DFT results

| compound | symmetry | system | functional | result |
|---|---|---|---|---|
| TlCu2InCl6 | No. 148 | [11-20] axis strained uniaxially by -1.5% | r2SCAN | strain energy 0.255 meV per atom; uniaxial stress (tension positive) -0.157 GPa |
| ordered In0.5Ga0.5As | No. 8 | +0.75% (001) biaxial strain | r²SCAN+rVV10 | strain energy 1.008 meV per atom; half-trace of the in-plane stress tensor (compression negative) 0.844 GPa |
| ordered Hf0.5Zr0.5S2 | No. 12 | [010] axis strained uniaxially by -4.5% | PET-MAD-S 1.6+D3(BJ) (machine-learned potential) | strain energy 20.53 meV per atom; uniaxial stress (tension positive) -6.431 GPa |
| BaScRhO6 | P-31c | -3% biaxial strain in the (0001) plane | PET-OMat-S (machine-learned potential) | strain energy 14.38 meV per atom; half-trace of the in-plane stress tensor (compression negative) -4.908 GPa |